DFT results

Cs3Bi3SnS8 [R-3m, no. 166] by r2SCAN+rVV10 => m_e* 0.52 mₑ
LaRhPd2Ga4 [R-3m, no. 166] by r²SCAN => intraband plasma frequency 4.37 eV, RMS Fermi velocity 6.39 ×10⁵ m/s, ρλ 16.9 ×10⁻¹⁶ Ω m², minimum plasma frequency 2.66 eV, plasma frequency along the direction where it is highest 5.01 eV, electrical resistivity times electron mean free path (ρ·λ) for transport along the best axis 13.2 ×10⁻¹⁶ Ω m²